SevenNet-l3i5 (machine-learned potential) run on Pt3Au2Cu [P-3m1] finished: unit cell volume = 95.27 Å³, number of atoms in the cell = 6
r²SCAN run on Rh3In [P63/mmc] finished: unit cell volume = 120.8 Å³, number of formula units Z = 2
PBE run on Li3MgAg4 [Im-3m] finished: unit cell volume = 268.7 Å³, number of atoms in the cell = 16
mBEEF run on Zr3Hf2TiGe2P [Amm2] finished: volume of the unit cell (Z = 2) = 329.5 Å³, volume per atom = 18.30 Å³
PBEsol run on YbNiGeH [P4/nmm] finished: volume of the conventional unit cell (Z = 2) = 107.7 Å³
r²SCAN run on Rb3Y2(AsO4)3 [R-3c] finished: unit cell volume (hexagonal axes) = 2094 Å³, number of atoms in the cell = 120
PBEsol run on AuCu3O2 [R-3m] finished: conventional cell volume (hexagonal axes, 18 atoms) = 247.1 Å³
PBEsol run on Ba2SrMg3O6 [C2] finished: unit cell volume (Z = 2) = 387.9 Å³
HSE06 run on Rb3KIn4As4H4 [R3m] finished: unit cell volume (hexagonal axes) = 1266 Å³, number of atoms in the cell = 48, volume per atom = 26.37 Å³
r2SCAN0 run on K2EuSiSe5 [P21/c] finished: cell volume = 1040 Å³, number of formula units Z = 4
r2SCAN+rVV10 run on NaTaOCl4 [C2] finished: unit cell volume (Z = 2) = 311.5 Å³
PBEsol run on MgCu4Te2Se3 [P1] finished: unit cell volume = 227.1 Å³, number of atoms in the cell = 10, volume per atom = 22.71 Å³
r²SCAN run on SrEuO2 [R-3m] finished: unit cell volume (hexagonal axes) = 199.9 Å³, number of formula units Z = 3, volume per atom = 16.66 Å³
PET-OMat-S (machine-learned potential) run on Pb4S3Se [Cmmm] finished: cell volume V (16 atoms) = 445.1 Å³
PBEsol run on moganite (silicon(IV) oxide) finished: cell volume V = 469.1 Å³, number of formula units Z = 12, volume per atom = 13.03 Å³
PBEsol run on Ca3Hf5C5O3 [P4/mmm] finished: unit cell volume = 202.7 Å³, number of formula units Z = 1